DFT results

Compound; Space group; Theory; Remark; Cross-section at the first peak of the S K edge by the Bethe-Salpeter equation [Mb]
ScIn3S6; R3; the Bethe-Salpeter equation for an X-ray absorption spectrum (on r2SCAN's bands); at one of S's 2 sites; 0.19